Computed values

hexagonal HfSe (No. 187) was studied in r2SCAN, where its unit-cell volume equals 38.66 Å³, its number of formula units Z equals 1 and its volume per atom equals 19.33 Å³.

Within r²SCAN+rVV10, monoclinic Bi4In2SrBa2 (No. 12) is found to have a unit cell volume (Z = 2) of 647.1 Å³ and a volume per atom of 35.95 Å³.

Within r²SCAN+rVV10, triclinic C8H10CuN8O6 (No. 2) is found to have a unit-cell volume of 319.4 Å³ and a number of atoms in the cell of 33.

cubic ethenetetracarbonitrile (No. 221) was studied in MACE-MPA-0+D3(BJ) (machine-learned potential), where its unit cell volume (20 atoms) equals 131.0 Å³.